At the rev-vdW-DF2 level, rock-salt GeTe shows a unit cell volume (Z = 4) of 216.0 Å³.

At the GGA-PBEsol level, Pb2HfSnO6 (P4/mmm) shows a unit cell volume of 137.5 Å³ and a number of formula units Z of 1.

According to PET-OMat-S (machine-learned potential), CuNiSe2 (P3m1) has a unit cell volume of 79.23 Å³ and a number of atoms in the cell of 4.

At the PET-OMAD-S (machine-learned potential) level, HgZnTe₂ (R3̄m, no. 166) shows a unit cell volume (hexagonal axes) of 298.0 Å³ and a number of formula units Z of 3.

At the r²SCAN level, WNiPt₃ (C2/c, no. 15) shows a unit cell volume of 287.4 Å³ and a number of formula units Z of 4.

At the r²SCAN level, NaPbFe₂O₆ (P1, no. 1) shows a unit cell volume of 116.2 Å³ and a number of atoms in the cell of 10.

At the MACE-MPA-0 (machine-learned potential) level, SnPbTe2 (P4/mmm) shows a unit cell volume of 136.5 Å³ and a number of formula units Z of 1.

At the mBEEF level, RbMg₃CdP₃ (Pmm2, no. 25) shows a unit cell volume of 197.1 Å³ and a number of formula units Z of 1.